Simulation summary

## Ti4ZnSnC2 in P-6m2, hexagonal
r²SCAN results
elastic stiffness constant C11: 299 GPa
elastic stiffness constant C12: 79.5 GPa
elastic stiffness constant C13: 61.7 GPa
elastic stiffness constant C33: 258 GPa
elastic stiffness constant C44: 77.5 GPa

## Cu3Al in P63/mmc, hexagonal
r²SCAN results
elastic stiffness constant C11: 223 GPa
elastic stiffness constant C12: 140 GPa
elastic stiffness constant C13: 89.3 GPa
elastic stiffness constant C33: 286 GPa
elastic stiffness constant C44: 54.4 GPa